Calculated properties

WRh₃ (Pm3̄m) was studied in vdW-DF3-opt2, where its cell volume V equals 56.60 Å³, its number of formula units Z equals 1 and its volume per atom equals 14.15 Å³.
AgAlS2 (P63/mmc) was studied in PBEsol, where its cell volume V (Z = 2) equals 154.2 Å³.